DFT results

Crystal  Symmetry  Functional  Result
monoclinic SnGe7Se5Te2S  Pm, No. 6  rev-vdW-DF2  volume of the unit cell (16 atoms) 398.2 Å³; volume per atom 24.89 Å³
trigonal WZrTe4  P312, No. 149  r2SCAN+rVV10  volume of the unit cell 2082 Å³; number of atoms in the cell 72
monoclinic CrCuP2S6  P21/c, No. 14  r2SCAN+rVV10  volume of the unit cell (40 atoms) 787.6 Å³
hexagonal WLa3O6Cl3  P63/m, No. 176  r2SCAN+rVV10  volume of the unit cell (Z = 2) 415.0 Å³
Cs2MgI2Cl4  P4/mmm  r2SCAN  volume of the unit cell 354.7 Å³; number of atoms in the cell 9
cubic HfSnO3  Pm-3m, No. 221  MACE-MPA-0 (machine-learned potential)  volume of the unit cell (Z = 1) 71.07 Å³
monoclinic RbC4N5  P21/c, No. 14  r2SCAN  volume of the unit cell 691.2 Å³; number of formula units Z 4
rhombohedral SnS2  R-3m, No. 166  BEEF-vdW  volume of the unit cell (hexagonal axes) 689.3 Å³; number of atoms in the cell 27